Computed values

| Compound | Symmetry | Case | Method | Remark | ω_max(Γ) [cm-1] |
|---|---|---|---|---|---|
| fluorite-type AuIn2 | - | -0.5% equibiaxial strain in (110) | PBEsol | without LO-TO splitting | 122 |
| TaNb2W4Ru | R-3m | - | MACE-MPA-0 (machine-learned potential) | without LO-TO splitting | 219 |